Formula & Functional & Electron density of states mass [m_e] & Effective density of conduction states at 300 K [per cm³] & Distance to the next conduction band of its spin [eV] & Hole mass [m_e] & Hole density of states mass [m_e] & Effective density of valence states at 300 K [per cm³] \\
\hline
vergasovaite (Cu3MoO5(SO4)) & DFT (r2SCAN) & 7.4 & 5e+20 & 0.00 & 3.1 & 6.3 & 4e+20 \\